Simulation summary

## Hg4BrCl5I2 (Fmm2, orthorhombic)
PET-OMAD-S+D3(BJ) (machine-learned potential) results
remark: doubtful: it relaxed to a cell whose proportions differ from the given one's by over 8%
volume of the unit cell: 1352 Å³
number of formula units Z: 4
volume per atom: 28.16 Å³

## Ag9Sr3S8 (Pc, monoclinic)
DFT (r2SCAN) results
cell volume: 892.4 Å³
number of atoms in the cell: 40

## Tl2MgSeSTe2 (P1, triclinic)
r2SCAN+SOC results
unit cell volume: 227.6 Å³
number of atoms in the cell: 7

## AgAuF (P3m1)
DFT (r2SCAN) results
volume of the conventional unit cell: 44.85 Å³
number of formula units Z: 1